DFT results

Calculations on a neutral Ga vacancy in a sheet of GaAlSe3 (30-atom cell) with r2SCAN meta-GGA (remark: doubtful) yield an electron affinity of 5.38 eV.
Calculations on Al<sub>4</sub>Ni<sub>3</sub> in Ia-3d with r2SCAN meta-GGA yield a per-atom electron population of the occupied Ni(3d) states of 8.9, an occupied Ni 3d band centre relative to E<sub>F</sub> of -2.59 eV, a per-atom electron population of the occupied Al(3p) states of 2.3 and an occupied Al 3p band centre relative to E<sub>F</sub> of -4.22 eV.
Calculations on Ti<sub>6</sub>ZrHfN<sub>8</sub> in Fmmm (+3% shear strain between [100] and [010]) with PET-OMAD-S (machine-learned potential) yield an elastic strain energy of 3.082 meV atom⁻¹ and a τ<sub>shear</sub> of 3.335 GPa.
With PBEsol + spin-orbit coupling, we obtain for Cu<sub>3</sub>BiSe<sub>4</sub> in I-42m a Δ<sub>SC</sub> of 0.078 meV, a superconducting London penetration depth of 97 nm, a ξ of 550 nm, an electronic heat capacity coefficient renormalised by electron-phonon coupling of 16 mJ/(K² mol of formula units), a density of states at the Fermi level for both spins of 0.58 per eV per atom and a plasma frequency ω<sub>p</sub> of 2.5 eV.
Calculations on C on Sb's site in Ca6Sb2AsP in P21/c with r²SCAN+rVV10 with HSE06 band edges (remark: further charges may be stable) yield a ZPL (h⁺ capture at q = -1) of 0.93 eV, a relaxation energy for hole capture in charge state -1 of 0.64 eV, a mean energy of the phonons coupled to hole capture by a centre of charge -1 of 18 meV, a lower-bound Huang-Rhys factor for capture of a hole by the defect with charge -1 of 36.4 and a ΔE<sub>b</sub> (classical, nonradiative hole capture, q = -1) of 0.03 eV.
Calculations on Tl<sub>2</sub>SCl<sub>4</sub>Br<sub>2</sub> in I4/mmm with DFT-LDA yield a formation enthalpy of -0.74 eV atom⁻¹.
With r²SCANh, we obtain for GaAl2B2N5 in R3m (-2.25% biaxial strain in the (0001) plane, other dimensions held) a calculated band gap of 3.54 eV.
With r2SCAN meta-GGA, we obtain for Pt<sub>4</sub>Hf<sub>3</sub>Si<sub>4</sub> in Immm a d<sub>NN</sub>(Pt–Si) of 2.35 Å and a d<sub>NN</sub>(Hf–Si) of 2.77 Å.
With r²SCAN+U, we obtain for NpCaCsCl<sub>6</sub> in P-31c a magnetization M of 0.44 μB/atom.
Calculations on Ga<sub>8</sub>Au<sub>2</sub>Pd<sub>3</sub> in Cmmm with r2SCAN meta-GGA yield an average Bader volume of Pd of 18.4 Å3, an average Bader volume of Au of 23.6 Å3 and an average Bader volume of Ga of 15.3 Å3.
With r²SCAN+U, we obtain for CoAl2F9 in C2/m a m<sub>e</sub>* (DOS) of 29 m_e, an effective density of states in the conduction band at 300 K of 3.9e+21 cm⁻³, a ΔE to next CB (same spin) of 0.11 eV, a valence-band hole effective mass of 15 m_e, a valence band DOS mass of 14 m_e and a 300 K effective density of valence-band states N<sub>V</sub> of 1.4e+21 cm⁻³.
Calculations on F on O's site in Li4SeO5 in C2/c (site 8f at 0.18 0.33 0.66) with DD-RSH-CAM yield a transition level ε(1+/0) measured from the VBM of 5.37 eV, a transition level ε(1+/0) measured down from the CBM of 2.13 eV, a transition level ε(0/1-) measured from the VBM of 5.69 eV and a transition level ε(0/1-) measured down from the CBM of 1.81 eV.